Q: What does DFT (PBEsol) give for TaLaSrBaO<sub>6</sub> (Cm, #8) (-3% uniaxial strain along [001])?
A: The energy relative to the unstrained cell is 7.483 meV/atom and the uniaxial stress, positive in tension is -4.988 GPa.

Task: estimate the r²SCAN + SOC result for electron transport in AgBaP (P6<sub>3</sub>/mmc, #194) (remark: The undoped crystal's own electrons and holes change the coefficient by 10 μV/K or more up to 10¹⁹ per cm³ at 600 K and up to 10²⁰ at 900 K, and the second set's often at heavier doping and lower temperature too. Those values, of which some even have their sign reversed, hang on the gap, and on giving electrons and holes the same relaxation time. r2SCAN usually makes a gap too narrow. HSE06 gives these bands a gap of 0.74 eV).
Answer: highest power factor over relaxation time (with a coefficient of at least 100 microvolt per K, 300 K) 11 ×10¹⁰ W/(m K² s)

Task: estimate the r2SCAN meta-GGA result for CoPrSb<sub>2</sub> (P4/nmm, #129).
Answer: energy of formation -0.7 eV/atom

Q: What does BEEF-vdW give for tau-manganese aluminum (P4/mmm, #123)?
A: The density of states within about 0.4 eV of the Fermi level is 0.588 states/eV per atom, the spin polarisation near the Fermi level is -40.38 % and the largest spin moment on one atom is 2.440 μB.
In the lab, MnAl (τ, P4/mmm) shows an ordered moment of 1.94 μB (for Mn).

Q: What does r²SCAN + SOC give for electrons in BeSiAsP (I212121)?
A: The Seebeck coefficient at 900 K (doping 1e+18 per cm³) is -561 μV/K, the Seebeck coefficient at 900 K (doping 1e+19 per cm³) is -372 μV/K, the Seebeck coefficient at 900 K (doping 1e+20 per cm³) is -202 μV/K and the Seebeck coefficient at 900 K (doping 1e+21 per cm³) is -99 μV/K.

Q: What does DFT (PBEsol) give for the (130) face of AlNb<sub>4</sub>C<sub>2</sub> (Cmcm, #63)?
A: The surface energy is 2.3 J/m2.

Task: estimate the r²SCAN with HSE06 band edges result for a N substitutional on Ge (N<sub>Ge</sub>) in Ge<sub>3</sub>Si<sub>13</sub> (P1, #1) (site 1a at 0 0 0).
Answer: zero phonon line (hole capture at charge -1) 0.84 eV, relaxation energy (hole capture at charge -1) 0.22 eV, mean phonon energy (hole capture at charge -1) 32 meV, lower bound on the Huang Rhys factor (hole capture at charge -1) 6.6, classical barrier to nonradiative capture (hole capture at charge -1) 0.45 eV and emission peak if radiative (hole capture at charge -1) 0.63 eV

Q: What does r2SCAN meta-GGA give for CoTi<sub>5</sub>Sb<sub>3</sub> (P6<sub>3</sub>/mcm, #193)?
A: The volume is 17 Å³/atom.

Task: estimate the r2SCAN meta-GGA result for Fe<sub>12</sub>Tb<sub>2</sub>P<sub>7</sub> (Pm, #6).
Answer: bulk modulus 124 GPa

Task: estimate the rVV10 result for tungstenite (tungsten disulfide) (P6<sub>3</sub>/mmc, #194) (+1.12% shear strain between [11-20] and [0001]).
Answer: energy relative to the unstrained cell 0.106 meV/atom and shear stress 0.160 GPa

Q: What does r²SCAN+rVV10 give for PbLa<sub>2</sub>Sb (Cmcm, #63)?
A: The energy of formation is -1.2 eV/atom.

Task: estimate the r2SCAN meta-GGA result for Y4InSnN (Cmcm).
Answer: electrons per atom (filled shells, Sn 5s) 1.4, band centre from the Fermi level (filled shells, Sn 5s) -7.66 eV, electrons per atom (filled shells, Sn 5p) 3.3, band centre from the Fermi level (filled shells, Sn 5p) -2.14 eV, electrons per atom (filled shells, N 2p) 4.1 and band centre from the Fermi level (filled shells, N 2p) -3.94 eV